Calculated properties

ScI2Cl in C2/m
functional: r2SCAN+rVV10
number of electrons in occupied 3d states per Sc atom: 1.6
number of electrons in occupied 5p states per I atom: 5.3
normalized first moment of the occupied I 5p projected density of states about the VBM: -1.65 eV
number of electrons in occupied 3p states per Cl atom: 5.4
normalized first moment of the occupied Cl 3p projected density of states about the VBM: -3.32 eV

AgPt₃Ca₂Ge₄ in P4̄m2, #115
functional: r2SCAN
number of electrons in occupied 4p states per Ge atom: 3.1
occupied Ge 4p band center relative to the Fermi level: -3.62 eV